First-principles data

crystal & method & activation energy of the solute's diffusion [eV] \\
\hline
Ag-doped Rh (dilute limit, 770 °C) & PBEsol energies in the five-frequency model & 3.89 \\